Computed values

compound & symmetry & system & functional & result \\
\hline
hexagonal Hf$_5$Ge$_4$ & P6$_3$/mcm & neutral vacancy on the Ge sublattice (8-fold site), supercell size: 36 atoms & TPSS & density of states within about 0.4 eV of the Fermi energy 0.482 states/eV per atom \\
monoclinic ZrTiW$_4$Mo$_6$ & C2/m & - & GGA-PBEsol & density of states within about 0.4 eV of the Fermi energy 0.622 states/eV per atom; G$_{VRH}$ 109.2 GPa; Hill-averaged Young's modulus 286.7 GPa; Poisson's ratio (Voigt–Reuss–Hill average) 0.313; aggregate compressional wave velocity V$_P$ 5.620 km s⁻¹; transverse elastic wave velocity in the polycrystal 2.932 km s⁻¹ \\